Simulation summary

We ran PBEsol on La₂AgZn₃ (P6̄m2, #187) and found that its volume is 22 Å³ per atom.

When Hf₆PtBi (Pm3̄, #200) is calculated with r2SCAN, the volume is 21 Å³ per atom.

When In₂AlP₃ (Cm, #8) is calculated with r2SCAN, the volume is 21 Å³ per atom.

We ran r2SCAN on MgBeSe₂ (I4̄2d, #122) and found that its volume is 21 Å³ per atom.

When strontium hexafluorozirconate (Fm3̄m, #225) is calculated with PBEsol, the volume is 21 Å³ per atom.

We ran r2SCAN on Mo₃RhAl₄ (Cmmm, #65) and found that its volume is 15 Å³ per atom.

When CsHBr₂ (I4/mcm, #140) is calculated with HSE06, the volume is 36 Å³ per atom.

When Ga₃PAs₂ (P3̄m1, #164) is calculated with PBEsol+D3, the volume is 18 Å³ per atom.